Computed values

- CuAu-ordered CuInS2 (P-4m2), +1.5% biaxial strain in the (110) plane: HSE min. optical phonon freq. at Γ (imag. as negative) 68.57 1/cm
- HfNiIr (P63/mmc): r²SCAN shear modulus of elasticity 80.5 GPa, elastic modulus 217 GPa, Poisson's ratio (μ) 0.35, ρ 16.2 g/cc, B 234 GPa, universal anisotropy factor A$_{U}$ 0.65